Computed values

[r2SCAN+U] MnVO2 in R-3m: unit-cell volume (hexagonal axes) = 126.0 Å³, number of atoms in the cell = 12
[BLYP] CsTmCdTe3 in Cmcm: unit-cell volume (24 atoms) = 1008 Å³
[MACE-MPA-0 (machine-learned potential)] ZrVNb6 in Amm2: unit-cell volume = 292.1 Å³, number of formula units Z = 2
[PET-OMat-S (machine-learned potential)] Sc4BiSe3 in Fmmm: unit-cell volume = 717.3 Å³, number of formula units Z = 4
[PET-MAD-S 1.6 (machine-learned potential)] Pb5SnSe3S3 in P4/mmm: unit-cell volume = 334.2 Å³, number of formula units Z = 1
[r2SCAN+rVV10] BaLa9As8SeS in Pmmm: unit-cell volume (40 atoms) = 1182 Å³
[PBEsol] LaCuTi2O6 in P4/mmm: unit-cell volume (Z = 1) = 114.9 Å³, volume per atom = 11.49 Å³
[revTPSS] bismuth tetrathiophosphate in Ibca: unit-cell volume = 2324 Å³, number of formula units Z = 16, volume per atom = 24.21 Å³
[r²SCAN] CuAu8Ge2 in C2/m: unit-cell volume = 385.4 Å³, number of formula units Z = 2
[r²SCAN] Ta2CrB6 in P6/mmm: unit-cell volume = 78.75 Å³, number of formula units Z = 1
[r²SCAN] MgAg in Pm-3m: unit-cell volume (2 atoms) = 35.84 Å³
[r²SCAN] HoIn3 in Pm-3m: unit-cell volume = 97.55 Å³, number of atoms in the cell = 4
[optB86b-vdW] KNbOBr4 in C2: unit-cell volume (Z = 2) = 380.0 Å³
[HSE06] VPd6In in P4/mmm (remark: doubtful): unit-cell volume (8 atoms) = 123.3 Å³
[r²SCAN] Ti2P5O16 in P2/c: unit-cell volume (46 atoms) = 661.0 Å³
[PET-MAD-S 1.6 (machine-learned potential)] Cs2SeI4 in I4/mmm: unit-cell volume = 724.5 Å³, number of atoms in the cell = 14
[r²SCAN] GdRh2 in Fd-3m: unit-cell volume = 425.8 Å³, number of atoms in the cell = 24
[r2SCAN+U+rVV10] Ni2VRe2SbO14 in P3: unit-cell volume (Z = 1) = 253.2 Å³
[PET-OMat-S (machine-learned potential)] Nb2VMoO6 in R3 (remark: doubtful: it relaxed to a cell whose proportions differ from the given one's by over 8%): unit-cell volume (hexagonal axes, 30 atoms) = 355.5 Å³, volume per atom = 11.85 Å³
[SOGGA] KAlS2 in R-3m: unit-cell volume (hexagonal axes) = 239.5 Å³, number of atoms in the cell = 12
[PET-OMAD-S (machine-learned potential)] Cd2SSe in P3m1: unit-cell volume = 105.6 Å³, number of formula units Z = 1
[PBEsol] Mg2TeS in Pm: unit-cell volume = 328.8 Å³, number of atoms in the cell = 12
[LDA] bcc elemental tantalum: unit-cell volume (2 atoms) = 34.20 Å³
[r2SCAN+rVV10] BaGe2Br6 in C2/m: unit-cell volume = 598.2 Å³, number of formula units Z = 2